DFT results

HLE17 predicts that BeHgS2 (Cm) (ε_biax = -0.75% in the (001) plane) has a theoretical minimum vertical band gap of 1.809 eV.

r2SCAN meta-GGA gives the Zn2Sn2As3N(001) surface (C2) a γ_surf of 0.61 J m⁻².

r2SCAN meta-GGA gives K4Pa3SnO12 (Im-3m) a real permittivity ε′ at 633 nm of 2.9 and an optical dielectric constant (imaginary part, 633 nm) of 0.44.

MS-B86bl gives the FeIn2Se4(101) surface (I-42m) (15.4 Å thick film) a largest single-site spin moment (m_max) of 3.391 Bohr magnetons.

r2SCAN+U gives Ra2FePuO6 (Fm-3m) a CBM effective mass of 34.00 mₑ.

GGA-PBEsol predicts that MnRe3Ga4Si4 (I4mm) has a shear sound speed (polycrystalline) of 3.777 km/s and an elastic-constant Debye temperature T_D of 525.4 K.

r2SCAN+rVV10 predicts that the InAsS(001) surface (Pnma) has a surface IP of 5.51 eV.

r2SCAN meta-GGA gives Hf4Se5S (C2/m) a small-sphere absorption in water over the 400–700 nm range of 17 μm²/μm³ and a small-sphere absorption in water over the 700–1350 nm range of 4.3 μm²/μm³.

r2SCAN+rVV10 predicts that BaCaPdZn (R3m) has an average QTAIM atomic volume of Ba of 39.4 Å^3, an average QTAIM atomic volume of Ca of 31.4 Å^3, an average QTAIM atomic volume of Pd of 34.6 Å^3 and an average QTAIM atomic volume of Zn of 24.1 Å^3.

r2SCAN meta-GGA gives alpha-Zr2O(PO4)2 (C2/m) a mean onsite force constant of the zirconium atoms of 389 N/m, a mean onsite force constant of the phosphorus atoms of 1011 N/m and a mean onsite force constant of the oxygen atoms of 339 N/m.

Experiment gives HgI2 (P42/nmc) a refractive index of 2.45 (at 589 nm, lower of two listed values) and a size of the birefringence of 0.293 (tetragonal, at 589 nm). r2SCAN+rVV10 shifted to the HSE06 gap gives alpha-HgI2 (P42/nmc) a long-wavelength refractive index of 2.34, an ε_∞ of 5.48, a real refractive index (589 nm) of 2.65, a long-wavelength Δn of 0.053, a birefringence (λ = 589 nm) of 0.036 and a direct absorption onset at α = 1 μm⁻¹ of 2.09 eV.

r2SCAN+rVV10 gives K2SiP2 (Ibam) (for T = 300 K) a median phonon mean free path for heat conduction of 13 nm, a median speed of heat-carrying phonons of 3.0 km/s and a median lifetime of the phonons responsible for heat conduction of 4.5 ps.